First-principles data

MnP-type NiGe (shear strain of +2.4% between the [100] and [001] directions) was studied in PBEsol+DMFT, where its Sommerfeld coefficient γ equals 1.452 mJ/(mol K²).
Within DFT (r2SCAN), Ti4Rh7Ge6 in Im-3m, #229 is found to have a hull distance of 39 meV per atom, a crystal binding energy relative to isolated atoms of 5.44 eV/atom, a density of states at the Fermi energy of 0.33 per eV per atom, a γ_band of 13.1 mJ/(mol K²) and a mass density of 8.84 g/cm^3.
Within DFT (PBEsol), AlHF2 in C2/c, #15 is found to have an isotropically averaged linear thermal expansion coefficient (TEC) at 300 K of 23.32 ×10⁻⁶ K⁻¹, a Gruneisen gamma at 300 K of 0.815, a C_p(300 K) of 64.76 J/(mol K) and an entropy at 298.15 K of 59.28 J/(mol K).
Within PBEsol+DMFT, VSe2 in P-3m1, #164 (remark: not the ground state) is found to have a Sommerfeld coefficient γ of 9.456 mJ/(mol K²).
Within r²SCAN+U, Ba2Ni(BO3)2 in C2/m is found to have a molar heat capacity at constant volume at 50 K of 40 J/(mol K), a molar heat capacity at constant volume at 100 K of 96 J/(mol K), a molar heat capacity at constant volume at 200 K of 158 J/(mol K), a molar heat capacity at constant volume at 298 K of 191 J/(mol K), a molar heat capacity at constant volume at 600 K of 240 J/(mol K) and a molar heat capacity at constant volume at 1000 K of 260 J/(mol K).
Within DFT (r2SCAN), Ba6AuZn2N in P21/c is found to have a hull distance of 57 meV per atom, a crystal binding energy relative to isolated atoms of 2.70 eV/atom, a density of states at the Fermi energy of 0.56 per eV per atom, a γ_band of 13.2 mJ/(mol K²), a mass density of 5.04 g/cm^3 and an E_form (SOC) of -0.360 eV/atom.
Within r²SCAN+rVV10, BaPtAuSb2 in P21/m is found to have a hull distance of 95 meV per atom, a crystal binding energy relative to isolated atoms of 4.29 eV/atom, a density of states at the Fermi energy of 0.48 per eV per atom, a γ_band of 5.65 mJ/(mol K²), a mass density of 10.16 g/cm^3 and an E_form (SOC) of -0.730 eV/atom.
MgCrV3S8 in R3m, #160 was studied in DFT (r2SCAN), where its hull distance equals 39 meV per atom, its crystal binding energy relative to isolated atoms equals 4.45 eV/atom, its density of states at the Fermi energy equals 0.45 per eV per atom, its γ_band equals 13.9 mJ/(mol K²) and its mass density equals 3.32 g/cm^3.